First-principles data

r²SCAN run on rhombohedral Y4Rh9Si5 (R-3m, #166) finished: resistivity times mean free path along worst axis = 32.3 ×10⁻¹⁶ Ω m²